First-principles data

sodium thallium iron sulfide (NaTlFe₂S₄) in C2 by HSE06 hybrid DFT => theoretical band gap 2.0 eV
titanium ruthenium silicide (Ti₂RuSi₂) in P4/mbm by DFT-LDA (remark: doubtful: it includes the strain energy of another functional's geometry) => formation energy -0.8 eV/atom
MnNi₉In₂ intermetallic in P4/mmm by r2SCAN meta-GGA => formation energy -0.1 eV/atom
delafossite LaCuO₂ by HSE06+BSE (remark: doubtful) => binding energy of the lowest direct exciton 0.676 eV, energy of the lowest bright exciton 3.259 eV, refractive index at 589 nm with excitons 2.270
Y₂Au₂Ga intermetallic in Cmmm by rev-vdW-DF2 => theoretical band gap 0.0 eV
Ta₃W intermetallic in Pm-3n by r2SCAN meta-GGA => volume 18 Å³/atom
CuBSe₂ in I-42d, temperature: 300 by Boltzmann equation in PET-MAD, on a structure that the potential relaxed and DFT didn't => share of the lattice thermal conductivity that is tunnelling between modes at 300 K by the Boltzmann equation in a learned potential 2.99 %, share of the heat-carrying phonons' scattering that is by four-phonon collisions at 300 K by the Boltzmann equation in a learned potential 8.4 %, free path beyond which half of the heat is carried at 300 K by the Boltzmann equation in a learned potential 80.3 nm, lattice thermal conductivity along a at 300 K by the Boltzmann equation in a learned potential 6.23 W/(m K), lattice thermal conductivity along b at 300 K by the Boltzmann equation in a learned potential 6.23 W/(m K), lattice thermal conductivity along c at 300 K by the Boltzmann equation in a learned potential 6.98 W/(m K)
cesium potassium palladium oxide (CsK₂PdO₂) in Pnnm by r²SCAN+rVV10 => Neel temperature 1.8 K, mean field temperature 3.7 K, Curie Weiss temperature 0.10 K, magnon bandwidth 2.5 meV, fastest magnon speed 1.0 km/s
yttrium copper selenide (YCuSe₂) in P2/m, selenium vacancy (V_Se), site 2n at 0.26 0.5 0.17 by r²SCAN with HSE06 band edges => emission width at 300 K (hole capture at charge +1) 0.35 eV
amorphous Sb26S37Se37 by r²SCAN+rVV10 (remark: a learned potential made the glass; this method failed its lab check; its conductivities tend to be low) => Allen-Feldman thermal conductivity (600 K) 0.154 W/(m K)
SnO₂ (tin dioxide) in Pnma by r2SCAN meta-GGA => electron density of states mass 0.28 m_e, effective density of conduction states at 300 K 3.7e+18 per cm³, distance to the next conduction band 1.72 eV, hole mass 9.3 m_e, hole density of states mass 15 m_e, effective density of valence states at 300 K 1.5e+21 per cm³
C₁₀H₁₉Br₂N₃ in P2₁ by r²SCAN+rVV10 shifted to the HSE06 gap => refractive index at long wavelengths 1.68, electronic permittivity 2.84, refractive index at 589 nm 1.72, birefringence at long wavelengths 0.068, birefringence at 589 nm 0.076, Abbe number 28
Cu_i at the Ge/Si₀.₂₅Ge₀.₇₅(001) heterointerface, 1.59×10¹⁴ per cm² by r2SCAN meta-GGA (remark: another sort of site lies lower; the alloy is an ordered stand-in) => segregation energy (from the interior of Si0.25Ge0.75) 0.01 eV, segregation energy (from the interior of Ge) -0.16 eV, partition energy (inside Ge less inside Si0.25Ge0.75) 0.18 eV
BeMgSi₂As₄ in I-42m, on the lattice of BeMgGe2As4 by BEEF-vdW (remark: without LO-TO splitting) => highest zone-center phonon frequency 456 cm-1
ordered Cd₀.₂Zn₀.₈O in I-4m2, cadmium vacancy (V_Cd) by HSE06 hybrid DFT (remark: further charges may be stable) => transition level above valence band (+2/0) 0.51 eV, transition level below conduction band (+2/0) 1.38 eV, transition level above valence band (0/-1) 1.01 eV, transition level below conduction band (0/-1) 0.87 eV, transition level above valence band (-1/-2) 1.03 eV, transition level below conduction band (-1/-2) 0.85 eV
Mn3P in Cmcm by r2SCAN meta-GGA => elastic constant (C11) 209 GPa, elastic constant (C12) 28.6 GPa, elastic constant (C13) 83.1 GPa, elastic constant (C22) 224 GPa, elastic constant (C23) 30.6 GPa, elastic constant (C33) 209 GPa
Y3Ga2Sn2 in Immm by r2SCAN meta-GGA => mean Bader basin volume (Y) 18.1 Å³, mean Bader basin volume (Ga) 24.4 Å³, mean Bader basin volume (Sn) 35.2 Å³
KTaO₃ (potassium tantalate) in Cmmm by AM05 => theoretical band gap 2.1 eV; vs experimental value: KTaO3 (cubic perovskite, Pm-3m): band gap = 3.57 eV (electroreflectance)
strontium tungsten nitride (Sr₃WN₄) in Pmn2₁, interstitial nitrogen (Nᵢ), in the growth that favours it most by r²SCAN with HSE06 band edges (remark: further charges may be stable) => formation energy with Fermi level at valence band top (charge +1) 1.55 eV, formation energy with Fermi level at valence band top (charge 0) 2.30 eV, formation energy with Fermi level at valence band top (charge -1) 4.15 eV, formation energy with Fermi level at valence band top (charge -2) 7.45 eV, formation energy with Fermi level at valence band top (charge -3) 10.44 eV
Mg₁₃Fe intermetallic in C2/m by r2SCAN meta-GGA => electrons outside the atoms per formula unit 1.26
DySBr in Pmmn, at 300 K by r²SCAN+rVV10 => lattice thermal conductivity within one 100 nm grain (a) 3.6 W/(m K), lattice thermal conductivity within one 100 nm grain (b) 3.6 W/(m K), lattice thermal conductivity within one 100 nm grain (c) 0.42 W/(m K)
PbTe0.629S0.371 in Fm-3m, random alloy by HSE06 hybrid DFT => theoretical band gap 1.1 eV
potassium lithium aluminum phosphide (K₂LiAlP₂) in Ibam by r2SCAN meta-GGA (remark: without LO-TO splitting) => highest zone-center phonon frequency 421 cm-1
NiSi₂/Si(001), with segregated Bi by r²SCAN with HSE06 band edges (remark: this method failed its lab check) => electron barrier -0.05 eV, hole barrier 1.17 eV
NaBaBiWO₆ in F-43m by MACE-MPA-0 (machine-learned potential) => lowest optical phonon at the zone centre (negative if imaginary) -128.7 cm⁻¹
PrOBr in P4/nmm, Cl on O's site, in the growth that favours it most by r²SCAN+rVV10 with HSE06 band edges (remark: further charges may be stable) => formation energy with Fermi level in mid gap 0.17 eV
orthorhombic Cr₃C₂(001) deposited on orthorhombic AlInN₂(100) [wurtzite (11-20)] by r²SCAN+rVV10 => shortest distance across 1.91 Å, interface dipole 1.17 eV
ScHf2Ni9 in R-3m by r2SCAN meta-GGA => states at the Fermi level 0.81 per eV per atom
Zr₄IrGa intermetallic in I422 by r2SCAN meta-GGA => reflectance (450 nm) 54 %, reflectance (550 nm) 55 %, reflectance (633 nm) 59 %, reflectance (650 nm) 60 %
CuAuAgIn intermetallic in P4₂/mmc, on the lattice of PdAuAgIn by DFT (PBEsol) => density of states within about 0.2 eV of the Fermi level 0.316 states/eV per atom
KNdGeS₄(10-4) slab in P2₁, top layer K (out of K₂Nd₂Ge₂), then S, half a plane of K₂Nd₂Ge₂, 3 S, S, 3 S, KNd₂Ge₂ (out of K₂Nd₂Ge₂) and 3 S, from the bulk band edges by HSE06 hybrid DFT (remark: 4f levels left out) => surface ionization energy 4.6 eV
MnRhTeO₆ in P-31c by r²SCAN+U (remark: metallic, and in good metals electrons carry most of the heat) => bulk over shear modulus 2.24, longitudinal sound speed 5.47 km/s, transverse sound speed 2.89 km/s, mean sound speed 3.23 km/s, Debye temperature 428 K, minimum lattice thermal conductivity 1.2 W/(m K)